First-principles data

| Formula | Symmetry | Method | Result |
|---|---|---|---|
| MgO | Fm-3m | r2SCAN | unit cell volume 73.84 Å³; number of atoms in the cell 8 |
| rocksalt CsCl | Fm$\bar{3}$m | PET-MAD-S 1.6 (machine-learned potential) | conventional cell volume (8 atoms) 341.2 Å³ |
| NaLiAuF6 | P-31c | SevenNet-l3i5 (machine-learned potential) | conventional cell volume 248.6 Å³; number of atoms in the cell 18; volume per atom 13.81 Å³ |
| Na$_{5}$B$_{2}$P$_{3}$O$_{13}$ | P2$_{1}$ | r2SCAN | volume of the unit cell (46 atoms) 535.9 Å³ |